DFT results

VFe2Ni5 (space group I4/mmm)
functional: r2SCAN
remark: doubtful
unit cell volume (16 atoms): 178.7 Å³

La2CuAl3 (space group Fmmm, orthorhombic)
functional: r2SCAN
unit cell volume (Z = 8): 1162 Å³
volume per atom: 24.20 Å³

Na2BaSe2 (space group P-3m1, trigonal)
functional: r2SCAN+rVV10
unit cell volume: 148.8 Å³
number of formula units Z: 1

CuHg2AlS4 (space group I-42m, tetragonal)
functional: r2SCAN
unit cell volume: 350.2 Å³
number of formula units Z: 2

Ga2InN3 (space group I4/mmm)
functional: PET-OMAD-S (machine-learned potential)
unit cell volume: 127.5 Å³
number of formula units Z: 2
volume per atom: 10.63 Å³

ScRu3Ga2 (space group Cmmm, orthorhombic)
functional: r2SCAN
unit cell volume (12 atoms): 173.2 Å³

Ga2B2P3Sb (space group R3m, rhombohedral)
functional: PBEsol
unit cell volume (hexagonal axes, Z = 3): 416.0 Å³

Ti4MoRu3 (space group P4/mmm, tetragonal)
functional: r2SCAN-L
unit cell volume: 119.1 Å³
number of formula units Z: 1

PtSnS (space group Pmn2_1, orthorhombic)
functional: PBE
unit cell volume: 123.5 Å³
number of formula units Z: 2

Ti3MoPb2 (space group Cmmm, orthorhombic)
functional: r2SCAN
unit cell volume: 222.7 Å³
number of atoms in the cell: 12
volume per atom: 18.56 Å³

InAlAsSb (space group Pmn21)
functional: LDA
unit cell volume (8 atoms): 220.9 Å³

VFe2Al (space group Fm-3m)
functional: MACE-MPA-0 (machine-learned potential)
unit cell volume: 187.7 Å³
number of atoms in the cell: 16
volume per atom: 11.73 Å³

β-manganese monoboride
functional: revTPSS
unit cell volume (Z = 4): 65.20 Å³
volume per atom: 8.150 Å³

TbB4 (terbium tetraboride) (space group P4/mbm, tetragonal)
functional: HSE06
unit cell volume (20 atoms): 202.0 Å³

V3B3C (space group Cmcm, orthorhombic)
functional: r2SCAN
unit cell volume: 237.4 Å³
number of atoms in the cell: 28

BaCaPtAs2 (space group Cmcm, orthorhombic)
functional: r2SCAN
unit cell volume (Z = 4): 510.0 Å³

TbMn6GaGe5 (space group P-6m2, hexagonal)
functional: r2SCAN
unit cell volume: 199.4 Å³
number of atoms in the cell: 13

Zr2MoRu3Si3 (space group Amm2, orthorhombic)
functional: PBEsol
unit cell volume: 269.3 Å³
number of formula units Z: 2
volume per atom: 14.96 Å³

Hf3Co8Cu (space group R3m, rhombohedral)
functional: MACE-MPA-0 (machine-learned potential)
unit cell volume (hexagonal axes, Z = 3): 473.4 Å³

RuNiSi (space group P-62m, hexagonal)
functional: r2SCAN
unit cell volume (Z = 3): 109.5 Å³

Mo5Sn (space group Cmmm, orthorhombic)
functional: r2SCAN
unit cell volume (Z = 2): 196.5 Å³
volume per atom: 16.38 Å³

BaAuSn (space group Pnma, orthorhombic)
functional: PET-OMat-S (machine-learned potential)
unit cell volume (Z = 4): 354.8 Å³
volume per atom: 29.57 Å³

ZrNi5Pt3 (space group Imm2, orthorhombic)
functional: SevenNet-0 (machine-learned potential)
unit cell volume (Z = 2): 245.9 Å³

LaMg10Ag2 (space group Fmmm, orthorhombic)
functional: r2SCAN
unit cell volume (Z = 4): 1178 Å³